Calculated properties

Sr2Se3 (No. 15) by HSE -> computed least direct gap 2.59 eV, computed band gap with spin-orbit coupling 2.47 eV
YAgF4 (No. 65) by r²SCAN -> computed least direct gap 2.85 eV
C16H13N3O2 (No. 2) by HSE -> computed least direct gap 2.82 eV, computed band gap with spin-orbit coupling 2.80 eV
Al2GeTe4 (No. 82) by HSE -> computed least direct gap 1.88 eV, computed band gap with spin-orbit coupling 0.90 eV, computed least direct gap with spin-orbit coupling 1.82 eV
AgHfCl6 (No. 12) by HSE -> computed least direct gap 1.49 eV, computed band gap with spin-orbit coupling 1.43 eV
Bi2Cd2O7 (No. 227) by HSE -> computed least direct gap 0.44 eV, computed band gap with spin-orbit coupling 0.42 eV, density 8.30 g/cm³, energy above competing phases 63 meV/atom
ordered RbBa0.5Ca0.5Cl3 (No. 14) by HSE -> computed least direct gap 6.80 eV, computed band gap with spin-orbit coupling 6.77 eV
KUVCl6 (No. 163) by r2SCAN+U+rVV10 -> computed least direct gap 1.63 eV, computed band gap with spin-orbit coupling 1.46 eV